{"formula": "α-alumina", "case": "rhodium on the aluminum site", "xc": "hybrid DFT (HSE06)", "emission linewidth at room temperature for hole capture by the -1 charge state [eV]": 0.86}